Computed values

At the r2SCAN level, the Cl interstitial in Hf$_{4}$N$_{3}$ in R3m, #160 shows an E$_{bind}$ (single Cl interstitial) of -0.52 eV, a V(host + one Cl atom) − V(host) of 12.1 Å3 and a M$_{tot}$(host cell + one Cl atom) − M$_{tot}$(host cell) of -8.01 Bohr magnetons.